{"compound": "FeGaN2", "space_group": "I-42d", "method": "DFT (r2SCAN)", "density [g/cm³]": 5.63, "energy above competing phases [meV/atom]": 56, "cohesive energy [eV/atom]": 4.61}